Simulation summary

1. tetragonal LaYO2H2 [P-4m2, #115], 1 + 1 superlattice: DFT-HSE06 electron band mass 0.59 m₀